DFT results

formula & symmetry & system & theory & calculated bandgap [eV] \\
\hline
thallium selenide Tl$_{2}$Se$_{3}$ & #15 & (010) slab, 12.6 Å thin film & hybrid DFT (HSE06) & 1.3 \\